| formula | symmetry | method | remark | result |
|---|---|---|---|---|
| PtAu4 | I4/m | r2SCAN | - | magnetic moment 0.00 μB per formula unit |
| KNbO3 | Pm-3m | r2SCAN | - | total magnetic moment 0.00 μB per formula unit |
| Sc5AlSe4 | I4/m | r2SCAN | - | net moment per formula unit 0.00 μB |
| Cs23Ti12O35 | P1 | r2SCAN+U | the magnetic order is undecided | total spin moment per formula unit 1.00 μB |
| Ba2NiSeO6 | Fm-3m | HSE06 | not the ground state | magnetic moment 2.0 μB/formula unit |
| TlSnBr2F | Imm2 | HSE06+D3 | - | net moment per formula unit 0.00 μB |
| Th3CdN | Pm-3m | r2SCAN | - | magnetic moment per formula unit 0.00 μB |
| Pr2PdTiO6 | P21/c | r2SCAN | 4f moments left out | total spin moment per formula unit 0.00 μB |
| CrMnSe4 | C2/m | PBEsol+SOC | - | magnetic moment 5.23 μB per formula unit |
| V2HfCN2 | P3m1 | PBE | - | magnetic moment 0.41 μB per formula unit |
| CaMo3(BO3)4 | C2 | r2SCAN+U | - | net magnetic moment 8.0 μB/formula unit |
| BaCdSe2 | Pnma | r2SCAN+rVV10 | - | total magnetic moment per formula unit 0.00 μB |
| VSi5C6 | P3m1 | RPBE | another spin order may be lower | total magnetic moment 0.87 μB per formula unit |
| TiMoWO9 | P4mm | optB88-vdW+U | - | total spin moment 0.00 μB/formula unit |
| Tm(HCO2)3 | R3m | r2SCAN+rVV10 | 4f moments left out | net moment per formula unit 0.00 μB |
| YBiTe3 | R3m | r2SCAN+rVV10 | - | magnetic moment 0.00 μB/formula unit |